lanthanum aluminum oxide (La₃AlO₆) in R3̄, external pressure of 9 GPa by GGA-PBEsol -> m_h* (harmonic average over directions) 1.289 m₀
indium rhodium oxide (InRhO₃) in Pnma by r²SCAN -> total magnetic moment per atom 0.00 Bohr magnetons per atom
magnesium iridium platinum germanide (Mg₄IrPtGe₂) in P6̄m2 by r²SCAN -> spectral reflectance R(λ) at 450 nm 48 %, spectral reflectance R(λ) at 550 nm 49 %, spectral reflectance R(λ) at 633 nm 49 %, spectral reflectance R(λ) at 650 nm 48 %
NaCuIn2S4 in I-4 by r2SCAN shifted to the HSE06 gap -> computed absorption onset relative to the band gap 0.09 eV, direct absorption onset at α = 10 μm⁻¹ 2.91 eV, α_dir(589 nm) 4.6 per μm, ideal solar cell efficiency η (thickness L = 0.5 μm, direct absorption) 25.3 %
F₂O₂U in R3̄m, sheet, 2-layer stack by rVV10 -> cleavage energy E_cl 0.26 J/m²
Ba-Al compound Ba₃Al in Cmcm by r²SCAN -> 5d-projected local density of states at the Fermi level per eV per barium atom 0.56, 3p-projected local density of states at the Fermi level per eV per aluminum atom 0.69
Ba2GeP2 in P21/c by HSE -> κ_ph at 300 K along the most thermally conductive direction, from the BTE at the HSE06 level 1.93 W m⁻¹ K⁻¹
Ca-Pd-Sn compound Ca₃Pd₄Sn₄ in Immm by r²SCAN -> mean atomic volume 23.2 A^3/atom
tantalum nitride (Ta₂N) in P3̄1m by Eliashberg theory (on r2SCAN's linear response, with PBEsol's spin-orbit correction) -> linear specific heat coefficient γ_el (r2SCAN, incl. any SOC correction) 3.03 mJ/(mol K²), anisotropic Eliashberg T_c (r2SCAN, with any spin-orbit correction) 0.5 K, EPC constant λ 0.419, isotropic Eliashberg T_c (r2SCAN, SOC-corrected where applicable) 0.5 K, r2SCAN London penetration depth λ_L in the clean limit, including any SOC correction 61 nm, intrinsic coherence length ξ_0 (r²SCAN, SOC-corrected where applicable) 1055 nm
NbPtSeSn₂Te₇ in Pm, -2.25% [001] uniaxial strain, lateral dimensions fixed by GGA-PBEsol -> DOS near E_F (about ±0.4 eV) 0.555 states/eV per atom, strain-induced change in total energy 4.320 meV per atom, uniaxial tensile stress (negative in compression) -2.138 GPa
thulium lead silicide (Tm₃PbSi) in Pm3̄m by PET-OMat-S (machine-learned potential) -> lowest zone-centre optic mode frequency (negative when imaginary) 42.48 1/cm
AsO₅Sb in P2₁2₁2₁, Oᵢ, growth conditions giving the lowest defect formation energy by r2SCAN with HSE06 band edges (remark: further charges may be stable) -> defect formation enthalpy with the Fermi energy at midgap 3.36 eV
AsP₃Si₂Zn₂ in C2 by r²SCAN -> V_zz at the As nucleus -13.9 ×10²¹ V/m², asymmetry parameter of the electric field gradient at As 0.81, magnitude of the As quadrupole coupling constant 105 MHz, frequency of the uppermost As NQR line 57.8 MHz
chalcopyrite BeP₂Sn, temperature: 300 by Boltzmann equation in r2SCAN -> average lattice thermal conductivity at 300 K (r2SCAN) 35.7 W m⁻¹ K⁻¹, 300 K lattice thermal conductivity (LTC) in the lowest-κ direction from r2SCAN Boltzmann transport calculations 33.18 W m⁻¹ K⁻¹, ratio of maximum to minimum directional lattice thermal conductivity at 300 K from the Boltzmann transport equation with the r2SCAN functional 1.11, mean phonon Γ/ω at 300 K (r2SCAN BTE) 0.28 %, fraction of the phonon thermal conductivity carried by interband tunneling at 300 K (r2SCAN BTE) 0.39 %
bilayer with Bi₂Te₃ on top of MoSSe by r2SCAN+rVV10 -> E_bind 15.34 meV/Å^2, interface spacing 3.592 angstrom
MnAl2O4 spinel in Fd-3m, at 600 K by r2SCAN+U -> lattice component of thermal conductivity (κ_l) 8.4 W m⁻¹ K⁻¹, lattice contribution to thermal conductivity in the isotopically pure limit 8.4 W m⁻¹ K⁻¹, lattice contribution to the thermal conductivity with 100 nm grains 6.5 W m⁻¹ K⁻¹, lattice component of thermal diffusivity 2.2 mm²/s, volumetric heat capacity at constant volume 3.78 MJ/(m³ K), heat-capacity-weighted mean anharmonic linewidth relative to frequency (%) 2.7
PtO2 in P63mc by r2SCAN+rVV10 -> area-normalized exfoliation energy 28.6 meV/Å^2, exfoliation energy per atom 80 meV per atom, single-layer ionisation potential 7.29 eV
SSe₃SnZn₂ in Cm by r²SCAN -> effective mass of electrons 0.17 m₀
potassium copper vanadium sulfide (KCu₂VS₄) in Ama2 by r²SCAN -> effective mass of electrons 4.50 m₀
amorphous In57Hf24Zn12Ga7 oxide by r2SCAN+rVV10 (remark: a learned potential made the glass) -> harmonic heat capacity at 500 K 0.397 kJ/(kg K), harmonic heat capacity at 600 K 0.409 kJ/(kg K)
potassium plutonium iodide (KPuI₆) in R3̄ by r2SCAN+rVV10 -> n-type DOS effective mass 6.2 m₀, conduction band effective density of states N_c at 300 K 3.8e+20 cm^-3, ΔE to next CB (same spin) 0.00 eV, valence-band hole effective mass 7.7 m₀, density of states effective mass of holes 9.8 m₀, effective density of states for holes at T = 300 K 7.7e+20 cm^-3
Pmmn Ag3Sn(001) on F-43m BeS(110) by r2SCAN+rVV10 -> d_min (film–substrate) 2.67 angstrom, interface dipole barrier -0.454 eV
actinium tin nitride (Ac₃SnN) in Pm3̄m by r2SCAN+rVV10 -> average Bader volume of Ac 28.7 Å3, average Bader volume of Sn 47.4 Å3, average Bader volume of N 15.8 Å3
manganese aluminum fluoride (MnAlF₅) in Cmcm, neutral V(F), 8f (0, 0.17, 0.12), under fluorine-rich growth conditions by r2SCAN+U -> ΔM_tot 1 μ_B